sulvanite Cu3NbS4 (space group P-43m) was studied in vdW-DF3-opt2, where its cell volume V (8 atoms) equals 162.5 Å³.
Within r2SCAN meta-GGA, RuTh2Si3 (space group C2221, orthorhombic) is found to have a cell volume V (24 atoms) of 493.7 Å³.
Within DFT (PBEsol), ordered In0.75Al0.25P0.5As0.5 (space group C2, monoclinic) is found to have a cell volume V (16 atoms) of 405.1 Å³.
Ti6BP2 (space group P-62m) was studied in DFT-LDA, where its cell volume V (9 atoms) equals 119.6 Å³.
Within r2SCAN meta-GGA, NiNb3 (space group Pm-3n, cubic) is found to have a cell volume V (8 atoms) of 130.3 Å³.
Within DFT (PBEsol), Al2PtRh (space group P4/mmm, tetragonal) is found to have a cell volume V (Z = 1) of 54.84 Å³.
Ga2InAg6 (space group P-1, triclinic) was studied in r2SCAN meta-GGA, where its cell volume V equals 161.1 Å³, its number of atoms in the cell equals 9 and its volume per atom equals 17.90 Å³.
LaMoSbO6 (space group P-421m) was studied in r²SCAN+rVV10, where its cell volume V equals 277.7 Å³ and its number of formula units Z equals 2.
delta-titanium hydride (space group Fm-3m, cubic) was studied in MACE-MPA-0 (machine-learned potential), where its cell volume V equals 85.09 Å³ and its number of atoms in the cell equals 12.
Within SevenNet-0 (machine-learned potential), Sr2ZrTiO6 (space group P4/mmm) is found to have a cell volume V of 135.2 Å³, a number of atoms in the cell of 10 and a volume per atom of 13.52 Å³.
IrRhSe3 (space group Pca21, orthorhombic) was studied in r²SCAN+rVV10, where its cell volume V equals 363.6 Å³ and its number of atoms in the cell equals 20.
Within DFT (PBEsol), SnLi2MgS4 (space group P-42m, tetragonal) is found to have a cell volume V (Z = 1) of 173.9 Å³.
Within SevenNet-l3i5 (machine-learned potential), In2BAlN4 (space group I-4, tetragonal) is found to have a cell volume V (Z = 2) of 183.8 Å³.
Within DFT (PBEsol), AlBN2 (space group Pmc21, orthorhombic) is found to have a cell volume V of 64.42 Å³ and a number of formula units Z of 2.
Within MACE-MPA-0 (machine-learned potential), Fe13Sn3 (space group Pm-3m) is found to have a cell volume V of 212.3 Å³ and a number of formula units Z of 1.
Within HSE06 hybrid DFT, GaRu4Sr2GeAs2 (space group Amm2, orthorhombic) is found to have a cell volume V of 382.6 Å³ and a number of atoms in the cell of 20.
V2SmRb3O8 (space group P-3m1, trigonal) was studied in r2SCAN meta-GGA, where its cell volume V (Z = 1) equals 251.2 Å³ and its volume per atom equals 17.94 Å³.
Within DFT (PBEsol), PbAu6Ti (space group C2/m, monoclinic) is found to have a cell volume V (Z = 2) of 296.6 Å³.
Within r2SCAN meta-GGA, SnP2 (space group Pa-3, cubic) is found to have a cell volume V (12 atoms) of 252.8 Å³.
Within PET-OMat-S (machine-learned potential), BeCd3S4 (space group P-43m) is found to have a cell volume V of 181.2 Å³, a number of formula units Z of 1 and a volume per atom of 22.65 Å³.
AlVO6H6 (space group P1, triclinic) was studied in r²SCAN+U+rVV10, where its cell volume V (14 atoms) equals 98.00 Å³.
PtZnF6 (space group R-3, rhombohedral) was studied in r2SCAN meta-GGA, where its cell volume V (hexagonal axes, 24 atoms) equals 295.0 Å³ and its volume per atom equals 12.29 Å³.
ordered GaAs0.4Sb0.6 (space group Imm2, orthorhombic) was studied in PET-OMAD-S (machine-learned potential), where its cell volume V (20 atoms) equals 521.0 Å³.
Cs9K3In2As6 (space group Pm) was studied in PET-OMat-S (machine-learned potential), where its cell volume V equals 837.9 Å³ and its number of formula units Z equals 1.
Within HSE06 hybrid DFT, Pt3PdNi4 (space group Pmm2) (remark: doubtful) is found to have a cell volume V (Z = 1) of 108.2 Å³.
Within BEEF-vdW, Pt3Ir5 (space group P4/mmm, tetragonal) is found to have a cell volume V of 121.0 Å³ and a number of atoms in the cell of 8.
MoCs2OF5 (space group I4mm, tetragonal) was studied in r2SCAN meta-GGA, where its cell volume V (18 atoms) equals 380.5 Å³.
Within DFT (PBEsol), Al5CuMoW (space group P4/mmm, tetragonal) is found to have a cell volume V of 115.2 Å³ and a number of formula units Z of 1.
Within GFN1-xTB (tight binding), GaAl2P3 (space group P3m1) is found to have a cell volume V of 130.6 Å³, a number of atoms in the cell of 6 and a volume per atom of 21.77 Å³.
B3Al3N5P (space group P3m1, trigonal) was studied in DFT (PBE), where its cell volume V (12 atoms) equals 112.7 Å³.
Zn6Au3Ni (space group P21/m, monoclinic) was studied in r2SCAN meta-GGA, where its cell volume V equals 291.0 Å³, its number of formula units Z equals 2 and its volume per atom equals 14.55 Å³.
Within r2SCAN meta-GGA, AgLi5O4 (space group C2/m, monoclinic) is found to have a cell volume V (20 atoms) of 201.1 Å³.